formula	symmetry	functional	result
rhombohedral TaRbF₆	R3̄	DFT-r2SCAN	cell volume V (hexagonal axes) 389.0 Å³; number of formula units Z 3
hexagonal CoTiGe	P6̄2m	DFT-r2SCAN	cell volume V 122.9 Å³; number of atoms in the cell 9
CaCu5-type LaNi5	P6/mmm	PET-OMat-S (machine-learned potential)	cell volume V (6 atoms) 85.21 Å³; volume per atom 14.20 Å³
GaTaO4	I41md	DFT-r2SCAN	cell volume V 261.1 Å³; number of atoms in the cell 24; volume per atom 10.88 Å³
MgZnTe2	Pmn21	PET-OMat-S+D3(BJ) (machine-learned potential)	cell volume V (8 atoms) 244.7 Å³
hexagonal NiSc₂LiSi₂	P6̄2m	DFT-r2SCAN	cell volume V (18 atoms) 285.8 Å³
Al5As4Sb	I-4m2	MACE-MPA-0 (machine-learned potential)	cell volume V 489.4 Å³; number of formula units Z 2
cubic VKCl₆	F4̄3m	DFT-r2SCAN	cell volume V (Z = 4) 902.5 Å³
Ir3PtB8	Fmm2	DFT-r2SCAN	cell volume V 465.6 Å³; number of formula units Z 4; volume per atom 9.700 Å³
monoclinic BaCoTe₂O₆	P2₁	r2SCAN+U	cell volume V 331.4 Å³; number of formula units Z 2; volume per atom 16.57 Å³
Cs3CeAc3Te8	R-3m	r2SCAN+rVV10	cell volume V (hexagonal axes) 2130 Å³; number of atoms in the cell 45; volume per atom 47.33 Å³
orthorhombic AlGaCl₄	Pnna	r2SCAN+D4	cell volume V 638.9 Å³; number of atoms in the cell 24
tetragonal Sn₂Si₃Ge₅	I4̄m2	MACE-MPA-0 (machine-learned potential)	cell volume V 486.3 Å³; number of formula units Z 2
tetragonal InNiZrLi	P4₂22	DFT-PBEsol	cell volume V 260.3 Å³; number of formula units Z 4
rhombohedral Sn₄Se₇S	R3m	DFT-PBEsol	cell volume V (hexagonal axes) 937.2 Å³; number of formula units Z 3
InAl2P2As	I-4m2	DFT-PBE	cell volume V 281.6 Å³; number of atoms in the cell 12; volume per atom 23.47 Å³
tetragonal TiSbTe	P4/nmm	DFT-r2SCAN	cell volume V (6 atoms) 142.3 Å³
orthorhombic Ru₂NbTa	Pmmm	DFT-PBEsol	cell volume V 62.23 Å³; number of formula units Z 1
hexagonal Zr₄Sc₃RbB₁₂O₂	P6̄m2	DFT-r2SCAN	cell volume V (Z = 1) 242.4 Å³
AgTaWMo	Pm	DFT (LDA)	cell volume V (Z = 1) 64.13 Å³
hexagonal PdMn₅	P6̄2m	DFT-HSE06	cell volume V 65.38 Å³; number of formula units Z 1
cubic Pd₃W	Pm3̄n	DFT-HSE06	cell volume V 119.7 Å³; number of atoms in the cell 8
HfSnTe4	I-4	MACE-MPA-0 (machine-learned potential)	cell volume V (12 atoms) 474.9 Å³
SrRhC2	Amm2	DFT-r2SCAN	cell volume V 124.4 Å³; number of formula units Z 2; volume per atom 15.55 Å³
Zr4AuGaN2	P-6m2	DFT-HSE06	cell volume V (Z = 1) 129.6 Å³
rhombohedral MnPSe₃	R3̄	DFT-PBE	cell volume V (hexagonal axes) 809.7 Å³; number of formula units Z 6
MgGa2Se4	I-4	DFT-r2SCAN	cell volume V 358.7 Å³; number of formula units Z 2
orthorhombic Ga₂MgO₄	Cmcm	SevenNet-0 (machine-learned potential)	cell volume V (Z = 4) 272.6 Å³
tetragonal AgTa₈	I4/mmm	HSE03	cell volume V 324.6 Å³; number of formula units Z 2
antifluorite K₂S	-	DFT (LDA)	cell volume V 373.4 Å³; number of formula units Z 4
Sn2Si6CGe7	P3m1	PET-OMat-S (machine-learned potential)	cell volume V 354.8 Å³; number of formula units Z 1
trigonal AlGaAu₂O₄	P3̄m1	DFT-r2SCAN	cell volume V 92.72 Å³; number of formula units Z 1